Computed values

compound & symmetry & functional & result \\
\hline
MgZr4Pd5 & P4/mmm & r2SCAN & ω$_p$ 5.20 eV; rms electron group velocity at E$_F$ 4.63 ×10⁵ m/s; ρ$_{0λ}$ product 9.04 ×10⁻¹⁶ Ω m²; lowest free-carrier plasma energy 4.34 eV; maximum plasma frequency 5.58 eV; product of resistivity and electron mean free path along the most favourable axis 7.76 ×10⁻¹⁶ Ω m² \\
PdZnF6 & R-3 & r2SCAN & lowest ω$_{opt}$(Γ) (< 0 if imaginary) 143.3 1/cm; lattice thermal conductivity at 300 K, averaged over x, y and z 6.887 W/mK; in-plane (⊥ c) lattice thermal conductivity at 300 K 5.957 W/mK; lattice contribution to the c-axis thermal conductivity at 300 K 8.748 W/mK; average lattice thermal conductivity of the isotopically pure crystal at 300 K 6.931 W/mK \\
Ta$_{35}$WN$_{18}$ (2$\bar{1}$0) surface & P1, triclinic & r2SCAN & γ$_{surf}$ 3.02 J/m² \\
Ga$_3$OBr$_5$ (100) surface & P$\bar{1}$, triclinic & r²SCAN+rVV10 & γ$_{surf}$ 0.18 J/m² \\